| Compound | Space group | Method | Result |
|---|---|---|---|
| CsPbIBr2 | Cmc21 | AM05 | cell volume (Z = 4) 835.3 Å³ |
| aluminum tin oxide AlSn6O8 | F-43m, No. 216 | r2SCAN | cell volume (60 atoms) 1068 Å³ |